DFT results

At the GAM level, Cu2Se4SnZn in I-42m shows a volume of the conventional unit cell (Z = 2) of 408.2 Å³.

According to r2SCAN, Ca2YNbO6 in R3 has a volume of the conventional unit cell (hexagonal axes, Z = 3) of 410.1 Å³.

At the r2SCAN level, O7S3Si2Y4 in I41/amd shows a volume of the conventional unit cell (Z = 8) of 1859 Å³.

According to r2SCANh, Ag2NbO6Ta in R3 has a volume of the conventional unit cell (hexagonal axes) of 363.6 Å³ and a number of atoms in the cell of 30.

At the MACE-MPA-0 (machine-learned potential) level, O6PbSrTi2 in Amm2 shows a volume of the conventional unit cell (20 atoms) of 279.4 Å³.

At the r2SCAN level, Ir5Ni in P4/mmm shows a volume of the conventional unit cell (Z = 1) of 81.66 Å³ and a volume per atom of 13.61 Å³.

According to r2SCAN, Ge7Si in Cm has a volume of the conventional unit cell of 358.8 Å³ and a number of formula units Z of 2.

At the PBEsol level, Ba2CoMoO6 in Fm-3m shows a volume of the conventional unit cell (Z = 4) of 511.7 Å³.

At the PBE+D3(BJ) level, S4TiZr in P-3m1 shows a volume of the conventional unit cell of 119.3 Å³ and a number of atoms in the cell of 6.

According to PBE, PbSi in P3m1 has a volume of the conventional unit cell of 160.0 Å³ and a number of atoms in the cell of 6.

At the r2SCAN+rVV10 level, Cl3GeK in P21/m shows a volume of the conventional unit cell of 276.4 Å³ and a number of formula units Z of 2.

According to HISS, AgIn2NiPd2 in P3m1 has a volume of the conventional unit cell (Z = 1) of 96.92 Å³.